First-principles data

With r2SCAN+SOC, we obtain for hole-type charge carriers in SrGeWO6 (P312, No. 149) (remark: The holes are so heavy that they may hop rather than move in bands, which the calculation assumes) a thermopower at 300 K for a doping level of 1e+18 cm⁻³ of 789 μV K⁻¹, a thermopower at 300 K for a doping level of 1e+19 cm⁻³ of 591 μV K⁻¹, a thermopower at 300 K for a doping level of 1e+20 cm⁻³ of 394 μV K⁻¹ and a thermopower at 300 K for a doping level of 1e+21 cm⁻³ of 206 μV K⁻¹.

Calculations on RhLa2SrO6 (P21/c, No. 14) with r2SCAN meta-GGA yield a La 5d orbital occupancy per atom of 1.2, a VBM-referenced center of mass of the occupied La 5d partial DOS of -3.37 eV, a La 4f orbital occupancy per atom of 0.2, a VBM-referenced center of mass of the occupied La 4f partial DOS of -2.49 eV, a Rh 4d orbital occupancy per atom of 6.9 and a VBM-referenced center of mass of the occupied Rh 4d partial DOS of -3.28 eV.

Calculations on the HfRu (100) [Pm-3m]/LiZn (100) [Fd-3m] interface with r2SCAN+rVV10 yield a work of separation per unit area of 3.23 J m-2, a minimum interfacial distance of 2.46 Å and a V_CPD of 0.65 eV.

With r2SCAN meta-GGA, we obtain for NiCaGeSi (Cmcm, No. 63) an electric field gradient (EFG) Vzz at silicon nuclei of -3.44 ×10²¹ V/m² and an EFG asymmetry parameter η at the Si site of 0.31.

With r2SCAN with HSE06's shift, we obtain for a-Te81Ge14Sb5 (remark: a learned potential made the glass; this method failed a lab check: Tauc gap, between like materials) a calculated Tauc gap of 0.638 eV.

With r2SCAN meta-GGA, we obtain for Au6YLa5 (Immm, No. 71) a DOS at the Fermi level of 0.72 per eV per atom.

With r2SCAN meta-GGA, we obtain for SnZnTeO6 (P-31c, No. 163) an average Bader volume of Zn of 9.6 Å³, an average Bader volume of Sn of 9.9 Å³, an average Bader volume of Te of 8.5 Å³ and an average Bader volume of O of 12.8 Å³.

With r2SCAN shifted to the HSE06 gap, we obtain for AlKGe2O6 (C2/c, No. 15) a refractive index n at 10° from [100] (λ = 589 nm) of 1.61, a refractive index for 589 nm light polarised parallel to the b-axis of 1.62 and a refractive index at 589 nm nearly normal to the ab plane of 1.63.